Calculated properties

SnPd$_2$Mg (Fm$\bar{3}$m, no. 225) by G₀W₀@r2SCAN -> G0W0 quasiparticle lifetime of electrons 2 eV above the Fermi level 11.3 fs, inelastic mean free path of electrons at 2 eV from one-shot GW 10.5 nm, inelastic mean free path of electrons at 5 eV from one-shot GW 3.3 nm, G0W0 hole lifetime at 2 eV 9.2 fs, hole IMFP at 2 eV (G0W0) 4.7 nm
Cu$_5$SrP$_3$ (Cmcm, no. 63) by G₀W₀@r2SCAN -> G0W0 quasiparticle lifetime of electrons 2 eV above the Fermi level 15.5 fs, inelastic mean free path of electrons at 2 eV from one-shot GW 6.2 nm, inelastic mean free path of electrons at 5 eV from one-shot GW 1.3 nm, G0W0 hole lifetime at 2 eV 5.6 fs, hole IMFP at 2 eV (G0W0) 1.2 nm
Sc2CoIn8 (P4/mmm) by G₀W₀@r2SCAN -> G0W0 quasiparticle lifetime of electrons 2 eV above the Fermi level 8.6 fs, inelastic mean free path of electrons at 2 eV from one-shot GW 2.6 nm, inelastic mean free path of electrons at 5 eV from one-shot GW 1.0 nm, G0W0 hole lifetime at 2 eV 4.3 fs, hole IMFP at 2 eV (G0W0) 2.1 nm